{"formula": "CaRu2P2", "sg": "I4/mmm", "case": "on the lattice of LaRu2P2", "xc": "DFT (PBEsol)", "density of electronic states g(E) within roughly 0.2 eV on either side of the Fermi level [states/eV per atom]": 0.343, "intraband plasma frequency ω_p (isotropic average) [eV]": 4.046, "Drude plasma frequency for light polarized in the basal plane [eV]": 3.818, "ħω_p,c [eV]": 4.467, "ρ × λ (directional average) [10⁻¹⁶ Ω m²]": 17.73, "basal-plane ρλ [10⁻¹⁶ Ω m²]": 19.33}
{"formula": "Ti3BPb", "sg": "Pm-3m", "xc": "LDA (VWN)", "density of electronic states g(E) within roughly 0.2 eV on either side of the Fermi level [states/eV per atom]": 0.762}
{"formula": "Ir2Cu", "sg": "I4/mcm", "xc": "DFT (PBEsol)", "density of electronic states g(E) within roughly 0.2 eV on either side of the Fermi level [states/eV per atom]": 1.406}
{"formula": "GaAl2AsN4", "sg": "I-42m", "xc": "DFT (PBEsol)", "density of electronic states g(E) within roughly 0.2 eV on either side of the Fermi level [states/eV per atom]": 0.120}
{"formula": "ThCr2Si2-type BaZn2P2", "xc": "DFT (PBEsol)", "density of electronic states g(E) within roughly 0.2 eV on either side of the Fermi level [states/eV per atom]": 0.051, "G_VRH [GPa]": 34.46, "E_VRH [GPa]": 87.27, "elastic constant C11 [GPa]": 143.2, "elastic constant C12 [GPa]": 20.16, "elastic constant C13 [GPa]": 35.83}
{"formula": "TaRhRu2", "sg": "P4/mmm", "xc": "DFT (PBEsol)", "density of electronic states g(E) within roughly 0.2 eV on either side of the Fermi level [states/eV per atom]": 0.949, "Fermi velocity averaged over the Fermi surface [10⁵ m/s]": 4.716, "G_VRH [GPa]": 152.3, "E_VRH [GPa]": 391.1, "elastic constant C11 [GPa]": 432.4, "elastic constant C12 [GPa]": 237.8}
{"formula": "TaPd2", "sg": "Immm", "xc": "r2SCAN meta-GGA", "density of electronic states g(E) within roughly 0.2 eV on either side of the Fermi level [states/eV per atom]": 0.558, "Fermi velocity averaged over the Fermi surface [10⁵ m/s]": 5.490}
{"formula": "NiWMoAl", "sg": "F-43m", "xc": "DFT (PBE)", "density of electronic states g(E) within roughly 0.2 eV on either side of the Fermi level [states/eV per atom]": 0.828, "Fermi velocity averaged over the Fermi surface [10⁵ m/s]": 3.087}
{"formula": "A15 V3Sn", "sg": "Pm-3n", "xc": "revPBE", "density of electronic states g(E) within roughly 0.2 eV on either side of the Fermi level [states/eV per atom]": 1.440}
{"formula": "CaPd2As2", "sg": "I4/mmm", "case": "on the lattice of SrPd2As2", "xc": "DFT (PBEsol)", "density of electronic states g(E) within roughly 0.2 eV on either side of the Fermi level [states/eV per atom]": 0.382}
{"formula": "(11-20) ordered Ta0.5Nb0.5C surface", "sg": "P-6m2", "case": "7.4 Å film", "xc": "r2SCAN meta-GGA", "density of electronic states g(E) within roughly 0.2 eV on either side of the Fermi level [states/eV per atom]": 0.448}
{"formula": "LiGaSb", "sg": "P6_3mc", "case": "on the lattice of LiGaGe", "xc": "DFT (PBEsol)", "density of electronic states g(E) within roughly 0.2 eV on either side of the Fermi level [states/eV per atom]": 0.450, "intraband plasma frequency ω_p (isotropic average) [eV]": 6.869, "Drude plasma frequency for light polarized in the basal plane [eV]": 6.848, "ħω_p,c [eV]": 6.910, "ρ × λ (directional average) [10⁻¹⁶ Ω m²]": 9.641, "basal-plane ρλ [10⁻¹⁶ Ω m²]": 9.754}
{"formula": "ε-tantalum nitride", "sg": "P-62m", "case": "at 6 GPa", "xc": "DFT (PBEsol)", "density of electronic states g(E) within roughly 0.2 eV on either side of the Fermi level [states/eV per atom]": 0.093, "intraband plasma frequency ω_p (isotropic average) [eV]": 3.302, "Drude plasma frequency for light polarized in the basal plane [eV]": 3.303, "ħω_p,c [eV]": 3.300, "ρ × λ (directional average) [10⁻¹⁶ Ω m²]": 34.16, "basal-plane ρλ [10⁻¹⁶ Ω m²]": 33.14}
{"formula": "HfNbTiN3", "sg": "I4mm", "xc": "vdW-DF-cx", "density of electronic states g(E) within roughly 0.2 eV on either side of the Fermi level [states/eV per atom]": 0.331}
{"formula": "TaWGe2Si2", "case": "(100)-cut slab, about 8 Å thick (on the ordered crystal's own axes), with C for the outermost Ge", "xc": "rev-vdW-DF2", "remark": "doubtful", "density of electronic states g(E) within roughly 0.2 eV on either side of the Fermi level [states/eV per atom]": 0.519}
{"formula": "HfVNbN3", "sg": "I4mm", "case": "on the lattice of HfTiNbN3", "xc": "r2SCAN meta-GGA", "density of electronic states g(E) within roughly 0.2 eV on either side of the Fermi level [states/eV per atom]": 0.539}
{"formula": "AgCuAl3", "sg": "P3m1", "case": "(11-20) surface, 8.4 Å film", "xc": "SCAN", "remark": "doubtful", "density of electronic states g(E) within roughly 0.2 eV on either side of the Fermi level [states/eV per atom]": 0.236}
{"formula": "AlB2-type HfB2", "sg": "P6/mmm", "xc": "PBE+SOC", "density of electronic states g(E) within roughly 0.2 eV on either side of the Fermi level [states/eV per atom]": 0.100}
{"formula": "VNiSi", "sg": "F-43m", "xc": "DFT (PBEsol)", "density of electronic states g(E) within roughly 0.2 eV on either side of the Fermi level [states/eV per atom]": 1.322, "Fermi velocity averaged over the Fermi surface [10⁵ m/s]": 1.451, "degree of spin polarisation around E_F [%]": 77.58, "G_VRH [GPa]": 79.83, "E_VRH [GPa]": 209.2, "elastic constant C11 [GPa]": 269.2}
{"formula": "CsCl-type ruthenium aluminide", "xc": "r2SCAN meta-GGA", "density of electronic states g(E) within roughly 0.2 eV on either side of the Fermi level [states/eV per atom]": 0.758, "Fermi velocity averaged over the Fermi surface [10⁵ m/s]": 5.803, "intraband plasma frequency ω_p (isotropic average) [eV]": 8.045, "ρ × λ (directional average) [10⁻¹⁶ Ω m²]": 5.527}
{"formula": "fluorite-type AuIn2", "case": "-3% biaxial strain in the (001) plane, other dimensions held", "xc": "PW91", "density of electronic states g(E) within roughly 0.2 eV on either side of the Fermi level [states/eV per atom]": 0.313, "Fermi velocity averaged over the Fermi surface [10⁵ m/s]": 12.17}
{"formula": "LiCuH2", "sg": "P4/mmm", "xc": "DFT-LDA", "density of electronic states g(E) within roughly 0.2 eV on either side of the Fermi level [states/eV per atom]": 0.070}
{"formula": "NiCuAl", "sg": "I4mm", "xc": "DFT (PBE)", "density of electronic states g(E) within roughly 0.2 eV on either side of the Fermi level [states/eV per atom]": 0.442, "Fermi velocity averaged over the Fermi surface [10⁵ m/s]": 6.638}
{"formula": "rock-salt yttrium monosulfide", "case": "+1.6% biaxial strain in the (001) plane", "xc": "DFT (PBEsol)", "density of electronic states g(E) within roughly 0.2 eV on either side of the Fermi level [states/eV per atom]": 0.449, "Fermi velocity averaged over the Fermi surface [10⁵ m/s]": 8.753, "intraband plasma frequency ω_p (isotropic average) [eV]": 6.785, "Drude plasma frequency for light polarized in the basal plane [eV]": 6.728, "ħω_p,c [eV]": 6.897, "ρ × λ (directional average) [10⁻¹⁶ Ω m²]": 9.998}
{"formula": "RhPtNiAl3", "sg": "P4mm", "xc": "DFT (PBE)", "density of electronic states g(E) within roughly 0.2 eV on either side of the Fermi level [states/eV per atom]": 0.382}
{"formula": "YC6", "sg": "Pm-3m", "xc": "r2SCAN meta-GGA", "density of electronic states g(E) within roughly 0.2 eV on either side of the Fermi level [states/eV per atom]": 0.290}
{"formula": "ZrWGe2", "sg": "P-6m2", "xc": "r2SCAN+rVV10", "density of electronic states g(E) within roughly 0.2 eV on either side of the Fermi level [states/eV per atom]": 0.843, "Fermi velocity averaged over the Fermi surface [10⁵ m/s]": 3.949}
{"formula": "Ti2VCN2", "sg": "I4mm", "xc": "DFT (PBEsol)", "density of electronic states g(E) within roughly 0.2 eV on either side of the Fermi level [states/eV per atom]": 0.436, "G_VRH [GPa]": 204.7, "E_VRH [GPa]": 500.5, "elastic constant C11 [GPa]": 562.0, "elastic constant C12 [GPa]": 225.6, "elastic constant C13 [GPa]": 124.8}
{"formula": "TiTc", "sg": "Pm-3m", "xc": "DFT (PBEsol)", "density of electronic states g(E) within roughly 0.2 eV on either side of the Fermi level [states/eV per atom]": 0.806, "Fermi velocity averaged over the Fermi surface [10⁵ m/s]": 6.130, "G_VRH [GPa]": 84.11, "E_VRH [GPa]": 224.0, "elastic constant C11 [GPa]": 381.3, "elastic constant C12 [GPa]": 141.7}
{"formula": "HfTaCN", "sg": "P4/mmm", "xc": "DFT-LDA", "density of electronic states g(E) within roughly 0.2 eV on either side of the Fermi level [states/eV per atom]": 0.307, "Fermi velocity averaged over the Fermi surface [10⁵ m/s]": 9.197}
{"formula": "TiAl (titanium aluminide)", "sg": "P-3m1", "xc": "PBE+SOC", "density of electronic states g(E) within roughly 0.2 eV on either side of the Fermi level [states/eV per atom]": 0.752, "Fermi velocity averaged over the Fermi surface [10⁵ m/s]": 3.713}
{"formula": "B1 scandium monosulfide", "case": "at 7.5 GPa", "xc": "DFT-LDA", "density of electronic states g(E) within roughly 0.2 eV on either side of the Fermi level [states/eV per atom]": 0.453, "Fermi velocity averaged over the Fermi surface [10⁵ m/s]": 8.095, "G_VRH [GPa]": 74.42, "E_VRH [GPa]": 191.6, "elastic constant C11 [GPa]": 375.8, "elastic constant C12 [GPa]": 37.01}